tetragonal In2GaAlN4 (I-42m, tetragonal) / GFN1-xTB (tight binding) / volume of the unit cell 235.0 Å³ / number of formula units Z 2 / volume per atom 14.69 Å³
AlGa$_{2}$InAs$_{4}$ (Pmm2) / LDA / volume of the unit cell 188.0 Å³ / number of formula units Z 1 / volume per atom 23.51 Å³
CdMgSe$_{2}$ (R3m) / PET-OMAD-S (machine-learned potential) / volume of the unit cell (hexagonal axes) 325.8 Å³ / number of formula units Z 3
ZrSnO4 (Pmma) / GGA-PBEsol / volume of the unit cell (Z = 2) 246.8 Å³
Ti2WSi6 (P6222) / r²SCAN / volume of the unit cell (Z = 3) 369.4 Å³
YCo2Ga3 (P6/mmm) / r²SCAN / volume of the unit cell 278.5 Å³ / number of atoms in the cell 18 / volume per atom 15.47 Å³
HgCaSrSbAs (Cmc2$_{1}$) / r²SCAN / volume of the unit cell 591.8 Å³ / number of atoms in the cell 20 / volume per atom 29.59 Å³
AlCu$_{2}$Zr$_{5}$ (I4/mmm) / GGA-PBEsol / volume of the unit cell (16 atoms) 294.8 Å³ / volume per atom 18.42 Å³